Formula  Symmetry  Case  Method  Remark  Result
cubic lanthanum oxide  Ia-3  magnesium on the lanthanum site, Wyckoff site 8a, (x, y, z) = (0, 0, 0), atomic chemical potentials minimizing the defect formation energy  r2SCAN with HSE06 band edges  -  formation energy at the VBM for charge state +2 1.16 eV; formation energy at the VBM for charge state +1 1.86 eV; formation energy at the VBM for charge state 0 3.19 eV; formation energy at the VBM for charge state -1 4.18 eV
FeAs4  C2221  Fe vacancy, in the growth that favours it most  r2SCAN with HSE06 band edges  further charges may be stable  formation energy at the VBM for charge state -2 3.05 eV
HgCd3S4  P-43m  S on Cd's site, in the growth that favours it most  r2SCAN+rVV10 with HSE06 band edges  further charges may be stable  formation energy at the VBM for charge state -2 4.99 eV
Ba3Y2O6  I4/mmm  zirconium on the yttrium site, at the chemical potential limit most favorable to the defect  r2SCAN with HSE06 band edges  -  formation energy at the VBM for charge state +1 -3.31 eV; formation energy at the VBM for charge state 0 0.17 eV; formation energy at the VBM for charge state -1 4.72 eV